{"formula": "Mg3In2O6", "sg": "#160", "xc": "r2SCAN+D3(BJ)-ATM", "unit cell volume (hexagonal axes, Z = 3) [Å³]": 417.5}
{"formula": "In2Ge2S3", "sg": "P-3m1", "xc": "r2SCAN+rVV10", "conventional cell volume [Å³]": 334.9, "number of formula units Z": 2, "volume per atom [Å³]": 23.92}